* orthorhombic SiC [Cmmm]: PBEsol+D3 volume of the conventional unit cell 116.3 Å³, number of atoms in the cell 8
* trigonal LiNb3SbBr3Cl4 [P3m1]: r²SCAN+rVV10 volume of the conventional unit cell (Z = 1) 292.8 Å³
* monoclinic ordered Rb0.25Li0.75GaH [Pm]: SevenNet-0 (machine-learned potential) (remark: doubtful: it relaxed to a cell whose proportions differ from the given one's by over 8%) volume of the conventional unit cell 227.3 Å³, number of atoms in the cell 12
* cubic HfFeSn [F-43m]: r²SCAN volume of the conventional unit cell 240.0 Å³, number of atoms in the cell 12
* tetragonal Zr2NiAl8 [P4/mmm]: EAM (force field) volume of the conventional unit cell 200.1 Å³, number of formula units Z 1
* rhombohedral CsNO3 [R32]: r²SCAN0 volume of the conventional unit cell (hexagonal axes, 15 atoms) 344.7 Å³, volume per atom 22.98 Å³
* tetragonal TiNbSb [I4/mmm]: MS0 volume of the conventional unit cell (12 atoms) 231.1 Å³
* GaBi5 [P-62m]: GGA-PBEsol volume of the conventional unit cell 171.9 Å³, number of atoms in the cell 6
* rhombohedral Sc4Pd2AuGa [R-3m]: GGA-PBEsol volume of the conventional unit cell (hexagonal axes) 433.8 Å³, number of atoms in the cell 24, volume per atom 18.08 Å³
* tetragonal MoRh6Sn [P4/mmm]: HSE volume of the conventional unit cell (8 atoms) 114.4 Å³
* monoclinic Cs9Ni8O17 [C2/m]: r²SCAN volume of the conventional unit cell (Z = 2) 1518 Å³
* monoclinic CONS [C2/c]: r²SCAN+D4 volume of the conventional unit cell (32 atoms) 517.8 Å³